Simulation summary

compound, symmetry, functional, result
AuPSe4, "P-1, #2", r2SCAN+rVV10, energy separation ΔE to the next valence band 0.42 eV
Y3AuN, "Cmcm, #63", DFT-r2SCAN, total spin magnetic moment with spin-orbit coupling 1.03 μB per formula unit